Simulation summary

## monoclinic Cs₃UBr₂Cl₆ (space group C2/m, no. 12)
r2SCAN+U results
volume of the unit cell: 978.2 Å³
number of atoms in the cell: 24

## Rh3InPb2 (space group P6/mmm)
r2SCAN+rVV10 results
unit cell volume: 242.5 Å³
number of atoms in the cell: 12

## half-Heusler HfIrSb (space group F-43m)
GGA-PBEsol results
unit cell volume (Z = 4): 247.2 Å³
volume per atom: 20.60 Å³

## orthorhombic SnPtSe₄ (space group Imma, no. 74)
PET-OMat-S (machine-learned potential) results
cell volume V: 634.9 Å³
number of atoms in the cell: 24
volume per atom: 26.45 Å³

## SrMg4Zr (space group P-6m2)
LDA results
conventional cell volume: 298.1 Å³
number of formula units Z: 2
volume per atom: 24.84 Å³

## Al5N2As2Sb (space group R3m)
GGA-PBEsol results
conventional cell volume (hexagonal axes, Z = 3): 543.9 Å³
volume per atom: 18.13 Å³

## monoclinic PbGe₉ (space group C2, no. 5)
PET-OMAD-S (machine-learned potential) results
unit cell volume (20 atoms): 393.9 Å³

## orthorhombic TiWPt₂Al₄ (space group Pmm2, no. 25)
GGA-PBEsol results
cell volume V (Z = 1): 120.1 Å³

## tetragonal ZrTa (space group P4/nmm, no. 129)
SOGGA results
volume of the unit cell (4 atoms): 79.10 Å³
volume per atom: 19.78 Å³

## BaTeO3 (space group P21/m)
GGA-PBEsol results
unit cell volume: 181.7 Å³
number of formula units Z: 2
volume per atom: 18.17 Å³

## orthorhombic C₅H₃Br₂N (space group Fmm2, no. 42)
BEEF-vdW results
conventional cell volume (Z = 4): 736.3 Å³

## rhombohedral moly disulfide (space group R-3m, no. 166)
r2SCAN+D3(BJ) results
cell volume V (hexagonal axes): 159.4 Å³
number of formula units Z: 3

## 6H-BaRuO3 (space group P63/mmc)
r²SCAN results
volume of the conventional unit cell (Z = 6): 403.5 Å³

## Sc2PtCoGa4 (space group Amm2)
GGA-PBEsol results
cell volume V: 256.2 Å³
number of atoms in the cell: 16

## orthorhombic YGaAlN₃ (space group Imm2, no. 44)
GGA-PBE results
cell volume V (Z = 2): 134.3 Å³
volume per atom: 11.19 Å³

## Sn2SiGe (space group Imm2)
SevenNet-0 (machine-learned potential) results
unit-cell volume: 460.8 Å³
number of atoms in the cell: 16